When As2 Rb8 Se1 (space group Immm) is calculated with r²SCAN+rVV10, the density of states effective mass for electrons is 0.21 m_e, the Nc at 300 K is 2.3e+18 cm^-3, the gap to the next-higher conduction band is 1.17 eV, the mh* is 2.6 m_e, the m*_DOS,h is 3.2 m_e and the VB effective density of states at 300 K is 1.4e+20 cm^-3.
When Mo1 O3 Y1 (space group Pnma) (start: r²SCAN) is calculated with spin-polarised G0W0 from r²SCAN, the E(lowest empty d) − E_CBM (G0W0, r2SCAN starting point) is 0.00 eV.
When Cu4 Hf1 Te4 (space group I-42m) is calculated with r²SCAN+rVV10, the occupation n_5p per Te atom is 4.6 and the barycentre of the filled part of the Te 5p band referenced to the valence band edge Ev is -3.28 eV.
We ran r²SCAN on Al1 Cu1 La2 S5 (space group Cmc21) and found that its static εr is 18.
We ran r²SCAN+U+rVV10 on C3H7CoNO7 (space group P212121) and found that its average on-site plus induced spin moment μs per Co is 3 μB.
We ran r²SCAN on In3 Na3 O8 Pd1 (space group R-3m) and found that its occupation n_4d per Pd atom is 7.9, its barycentre of the filled part of the Pd 4d band referenced to the valence band edge Ev is -3.21 eV, its occupation n_5s per In atom is 0.6, its barycentre of the filled part of the In 5s band referenced to the valence band edge Ev is -4.50 eV, its occupation n_5p per In atom is 0.7 and its barycentre of the filled part of the In 5p band referenced to the valence band edge Ev is -3.01 eV.
When Tl2InBr3 (space group R-3c) is calculated with r²SCAN with spin–orbit coupling, the r2SCAN band gap with spin-orbit coupling is 1.36 eV.
When Rb2 S3 V1 (space group C2/m) is calculated with r²SCAN+rVV10 shifted to the HSE06 gap, the b-axis refractive index at 589 nm is 2.04, the principal refractive index at 589 nm (13° from a) is 2.27 and the refractive index at 589 nm at 49° to the c axis is 2.50.